cubic Laves phase HfCo₂ | DFT-r2SCAN | net magnetic moment per formula unit: 2.0 μB
Ba₂HgO₃ in Immm | r²SCAN+rVV10 | net magnetic moment per formula unit: 0.00 μB
FeNi₂Co₉N₃ in P3̄m1 | DFT-PBEsol (remark: another spin order may be lower) | net magnetic moment per formula unit: 17.12 μB
CaMnF₆ in R3̄m | DFT-r2SCAN (remark: another spin order may be lower) | net magnetic moment per formula unit: 3.00 μB
AgCu₃Se₃ in R3̄ | DFT-r2SCAN | net magnetic moment per formula unit: 0.00 μB
MgMn2Ru in F-43m | DFT-r2SCAN | net magnetic moment per formula unit: 0.00 μB
Rh₂CuSb in Fm3̄m | r²SCAN+rVV10 (remark: the magnetic order is undecided) | net magnetic moment per formula unit: 0.2 μB
V₃B₄S in P6̄m2 | DFT-r2SCAN | net magnetic moment per formula unit: 0.00 μB
FeCoIrPt in P42/mmc | DFT-r2SCAN | net magnetic moment per formula unit: 0.00 μB
Sr₃In₃Al in Imm2 | r²SCAN+rVV10 | net magnetic moment per formula unit: 0.00 μB
K2VBr6 in C2/m | DFT-HSE06 | net magnetic moment per formula unit: 1.00 μB
NaLiAl₂O₄ in P2/m | DFT-r2SCAN | net magnetic moment per formula unit: 0.00 μB